DFT results

[r2SCAN+U] BaSmFe2O5 (P4/mmm): C11 = 276 GPa, C12 = 159 GPa, C13 = 73.1 GPa, C33 = 202 GPa, C44 = 68.1 GPa, C66 = 127 GPa
[r²SCAN] AlCa4P (P2/c): C46 = 2.9 GPa
[r²SCAN] Al3Pd4Mg2 (C2/m): C11 = 184 GPa, C12 = 80.1 GPa, C13 = 61.2 GPa, C22 = 218 GPa, C23 = 78.8 GPa, C33 = 178 GPa
[r2SCAN+U] distorted trirutile Ta2CrO6: C44 = 83.8 GPa, C55 = 83.6 GPa, C66 = 136 GPa, C15 = -13.1 GPa, C25 = -5.6 GPa, C35 = -24.3 GPa
[r²SCAN] Al4Ga2Sr3 (C2/m): C11 = 87.1 GPa, C12 = 26.3 GPa, C13 = 16.8 GPa, C22 = 107 GPa, C23 = 27.7 GPa, C33 = 82.1 GPa
[r2SCAN+U] Sr2CoSnO6 (P4/mmm): C11 = 299 GPa, C12 = 81.9 GPa, C13 = 93.9 GPa, C33 = 313 GPa, C44 = 87.7 GPa, C66 = 89.4 GPa
[r²SCAN] Cu4Y3Ge2Si2 (Immm): C11 = 221 GPa, C12 = 74.0 GPa, C13 = 52.7 GPa, C22 = 202 GPa, C23 = 51.8 GPa, C33 = 218 GPa
[r²SCAN] In3RhSr3Ge2 (P-62m): C11 = 82.9 GPa, C12 = 33.0 GPa, C13 = 44.2 GPa, C33 = 94.9 GPa, C44 = 46.2 GPa
[r²SCAN] NbPd4Cu (C2/m): C46 = 0.7 GPa
[r2SCAN+U] monoclinic tungsten dioxide: C44 = 298 GPa, C55 = 99.5 GPa, C66 = 102 GPa, C15 = -17.7 GPa, C25 = -3.4 GPa, C35 = -2.0 GPa
[r2SCAN+rVV10] PdNTe (P2_1/c): C44 = 34.4 GPa, C55 = 4.1 GPa, C66 = 2.4 GPa, C15 = -1.2 GPa, C25 = -5.0 GPa, C35 = -4.5 GPa
[r2SCAN+rVV10] C10H10O2S2 (C2/c): C11 = 54.0 GPa, C12 = 4.8 GPa, C13 = 7.5 GPa, C22 = 14.1 GPa, C23 = 9.8 GPa, C33 = 17.7 GPa
[r²SCAN] Cu2InF6 (Pnnm): C44 = 17.1 GPa, C55 = 16.7 GPa, C66 = 13.7 GPa
[r²SCAN] ordered Ba0.5Ca0.5N2 (C2): C46 = 7.8 GPa
[r²SCAN] Ag3Ni2La2 (C2/m): C44 = 35.8 GPa, C55 = 29.0 GPa, C66 = 30.0 GPa, C15 = -3.1 GPa, C25 = 1.3 GPa, C35 = -3.8 GPa
[r²SCAN] Zn4Sc5Y (P4/mmm): C11 = 107 GPa, C12 = 48.7 GPa, C13 = 50.5 GPa, C33 = 105 GPa, C44 = 59.5 GPa, C66 = 53.7 GPa